Computed values

compound & symmetry & theory & theoretical density [g/cm^3] & mean NN distance [Å] & a-axis length [Å] & c-axis lattice parameter [Å] & Se-site bond length averaged over the 6 nearest neighbours [Å] \\
\hline
lead cadmium tin selenide (PbCdSnSe3) & P3m1 & r²SCAN & 7.044 & 2.948 & 4.224 & 10.30 & 2.985 \\